K2H2Po [C2/c] by r2SCAN+rVV10 => m*h (8° off [101]) 9.6 m_0, m*h,b 11 m_0, m*h (9° off [10−1]) 18 m_0
RbKReF6 [P-31c] by DFT (r2SCAN) => ab-plane hole mass 47 m_0, hole mass parallel to the c-axis 24 m_0
AuSbP2O8 [C2/m] by DFT (r2SCAN) => m*h,b 5.5 m_0, hole effective mass along [101] 11 m_0
UCu4Ba2Se6 [P21/c] by DFT (r2SCAN) => m*h,b 1.3 m_0, m*h (4° off [10−1]) 5.2 m_0, m*h (8° off [101]) 7.4 m_0